Computed values

KNaZn2P2 in #164
functional: DFT (r2SCAN)
mean atomic volume: 21.9 Å³ per atom

Li2Ba2Se3 in #55, non-spin-polarized
functional: DFT (r2SCAN)
mean atomic volume: 27.2 Å³ per atom

CaSc2Cu3 in P4/mmm
functional: DFT (r2SCAN)
mean atomic volume: 18.5 Å³ per atom

Co5IrGa6 in #65
functional: DFT (r2SCAN)
mean atomic volume: 12.1 Å³ per atom